DFT results

Calculations on Ca2Hf2S3O3 (space group Fmm2, #42) with GGA-PBEsol yield an average electron effective mass of 0.43 m_e.

With r²SCAN, we obtain for Rb3RuO5 (space group P3_121, #152) an average electron effective mass of 14.00 m_e.

With GGA-PBEsol, we obtain for CsRbAg2Te2 (space group P-3m1) an average electron effective mass of 0.07 m_e.

With r²SCAN, we obtain for CsRbNpO4 (space group I4mm, #107) an average electron effective mass of 2.30 m_e.

Calculations on Li5PS (space group P4/mmm, #123) with r2SCAN+D3(BJ)-ATM yield an average electron effective mass of 0.49 m_e.

Calculations on LaGe3N5 (space group P2_12_12_1, #19) with r²SCAN yield an average electron effective mass of 0.32 m_e.

With GGA-PBEsol, we obtain for SnGe2O6 (space group Ima2, #46) an average electron effective mass of 0.32 m_e.

With r²SCAN, we obtain for strontium tungstate (space group Cmc2_1, #36) an average electron effective mass of 1.30 m_e.

With r2SCAN+rVV10, we obtain for FrMnAs (space group P4/nmm, #129) an average electron effective mass of 0.19 m_e.

Calculations on C10H18O6Zn (space group P21/c) with r2SCAN+rVV10 yield an average electron effective mass of 2.30 m_e.

With r2SCAN+rVV10, we obtain for RaPb4S5 (space group Immm) an average electron effective mass of 0.41 m_e.

With r²SCAN, we obtain for YIn(PO4)2 (space group I-4m2, #119) an average electron effective mass of 0.55 m_e.

Calculations on CaCo2Cl6 (space group C2/m, #12) with r2SCAN+U+rVV10 yield an average electron effective mass of 16.00 m_e.

Calculations on Sr2BiTaO6 (space group R-3, #148) with r2SCAN+D3(BJ)-ATM (remark: doubtful) yield an average electron effective mass of 0.84 m_e.

With r²SCAN, we obtain for PbAs2O6 (space group P-31m, #162) an average electron effective mass of 0.37 m_e.

With r2SCAN+U, we obtain for Zn2CoF6 (space group C2/c) an average electron effective mass of 0.49 m_e.

Calculations on LiNbIrTl (space group F-43m, #216) with LDA (VWN) yield an average electron effective mass of 0.35 m_e.

Calculations on Pb3MgS4 (space group P4/mmm, #123) (+2% biaxial strain in the (001) plane) with SCAN yield an average electron effective mass of 0.18 m_e.

Calculations on Ag2CdSiSeTe3 (space group Aem2) (Cm order with 42% unlike pairs) with r²SCAN yield an average electron effective mass of 0.09 m_e.

With r²SCAN, we obtain for SrMn2AsP (space group I4mm) an average electron effective mass of 0.84 m_e.

Calculations on BaO3 (space group Aea2, #41) with LDA yield an average electron effective mass of 1.36 m_e.

With r²SCAN, we obtain for Suzuki-type Li6MgBr8 an average electron effective mass of 0.36 m_e.

Calculations on C10H6N2O4S2 (space group P21/c) with r2SCAN+rVV10 yield an average electron effective mass of 5.40 m_e.

Calculations on GeBi2Sb2S7 (space group P-3m1, #164) with TASK yield an average electron effective mass of 0.28 m_e.